r2SCAN gives S2 Sb1 Ti1 (R-3m, No. 166) a principal EFG component V$_{zz}$ at the Ti site of -3.01 ×10²¹ V/m², an asymmetry parameter of the electric field gradient at Ti of 0.00, a modulus of the titanium nuclear quadrupole coupling e²Qq/h of 18.0 MHz, a highest zero-field quadrupole resonance frequency of the Ti nuclei of 3.86 MHz, a principal EFG component V$_{zz}$ at the Sb site of 25.8 ×10²¹ V/m² and an asymmetry parameter of the electric field gradient at Sb of 0.00.